Simulation summary

We ran PBEsol+U+D3(BJ)-ATM on tetragonal SrSnO3 (I4/mcm) and found that its unit cell volume is 259.7 Å³ and its number of formula units Z is 4. We ran r2SCAN+D3(BJ) on C₁₄H₁₄Cl₂HgN₂O (P1̄) and found that its unit cell volume is 741.1 Å³, its number of formula units Z is 2 and its volume per atom is 10.90 Å³. We ran r2SCAN+rVV10 on SSeTe₂Ti₂ (Pm) and found that its unit cell volume is 145.1 Å³, its number of atoms in the cell is 6 and its volume per atom is 24.18 Å³. We ran vdW-DF2 on Au5Sb (R32) and found that its unit cell volume (hexagonal axes, 18 atoms) is 391.7 Å³. When AsBiW (I4/mmm) is calculated with r2SCAN+rVV10, the unit cell volume (12 atoms) is 270.0 Å³. We ran GGA-PBEsol on La₄O₄STe (Cmmm) and found that its unit cell volume is 409.3 Å³, its number of atoms in the cell is 20 and its volume per atom is 20.47 Å³. When CoNi₂RuSi₂ (Pmn2₁) is calculated with HSE, the unit cell volume (12 atoms) is 139.4 Å³. We ran r²SCAN on In₂STe₂ (Cc) and found that its unit cell volume (Z = 4) is 688.6 Å³. We ran r²SCAN on C₅HfZr₄ (I4/mmm) and found that its unit cell volume is 259.2 Å³ and its number of formula units Z is 2. When Ca2PtNi3 (R-3m) is calculated with HSE, the unit cell volume (hexagonal axes, 18 atoms) is 289.7 Å³. We ran r2SCAN-L on CdMgS₂ (Amm2) and found that its unit cell volume is 399.1 Å³ and its number of formula units Z is 4. When CdMoN₂ (P6₃mc) is calculated with r²SCAN, the unit cell volume (8 atoms) is 96.09 Å³. When C₈Si₄Ta₃W (I4̄m2) is calculated with PET-OMAD-S (machine-learned potential), the unit cell volume (32 atoms) is 384.8 Å³. We ran r²SCAN on Hg₃Se₂SnTe₂ (Cmm2) and found that its unit cell volume is 516.7 Å³ and its number of formula units Z is 2. We ran r²SCAN on AgBiBr₈Cr₂ (I422) (remark: not the ground state) and found that its unit cell volume is 672.7 Å³ and its number of atoms in the cell is 24. We ran r2SCANh on K2Cu2ZrS4 (C2/m) and found that its unit cell volume is 373.3 Å³ and its number of atoms in the cell is 18. When InLa₂Ni₂ (P4/mbm) is calculated with GGA-PBEsol, the unit cell volume is 215.4 Å³, the number of formula units Z is 2 and the volume per atom is 21.54 Å³. When Br₆RbSb (C2/c) is calculated with r2SCAN+rVV10, the unit cell volume (Z = 4) is 1032 Å³. When As₃Hf₂Mg₂P (Pm) is calculated with r²SCAN, the unit cell volume (8 atoms) is 160.5 Å³. We ran r²SCAN on cubic sodium tetraselenophosphate (I4̄3m) and found that its unit cell volume is 388.5 Å³, its number of formula units Z is 2 and its volume per atom is 24.28 Å³. We ran r²SCAN on CaSn2Se4F2 (P-3m1) and found that its unit cell volume (72 atoms) is 1659 Å³. When NbFeP (Pnma) is calculated with r²SCAN, the unit cell volume (Z = 4) is 150.8 Å³. When CuAu-ordered AsGa₂P is calculated with GGA-PBEsol, the unit cell volume is 87.14 Å³, the number of formula units Z is 1 and the volume per atom is 21.78 Å³. When hafnon (hafnium orthosilicate) is calculated with r2SCAN+rVV10, the unit cell volume (Z = 4) is 257.0 Å³ and the volume per atom is 10.71 Å³. When SrAlF6 (Fm-3m) is calculated with GGA-PBEsol, the unit cell volume is 591.8 Å³ and the number of formula units Z is 4. When Co₃O₆Sr (C222₁) is calculated with r2SCAN+U, the unit cell volume is 475.6 Å³ and the number of formula units Z is 4. When CdS (P3m1) is calculated with Stillinger-Weber (force field), the unit cell volume is 496.6 Å³ and the number of atoms in the cell is 20. We ran r²SCAN on PtSiSn₂Sr (I4mm) and found that its unit cell volume (10 atoms) is 234.0 Å³. When Na₂O₆TeTi (R3̄) is calculated with r2SCAN+D3(BJ)-ATM, the unit cell volume (hexagonal axes, 30 atoms) is 327.2 Å³ and the volume per atom is 10.91 Å³. When Ga₇Hf (Fm3̄m) is calculated with LDA, the unit cell volume is 531.3 Å³, the number of atoms in the cell is 32 and the volume per atom is 16.60 Å³. We ran GGA-PBEsol on CaNb3O6 (P6322) and found that its unit cell volume is 260.4 Å³, its number of formula units Z is 2 and its volume per atom is 13.02 Å³. We ran r2SCAN+U on FeLi₃O₄ (P2/c) and found that its unit cell volume is 130.7 Å³ and its number of formula units Z is 2.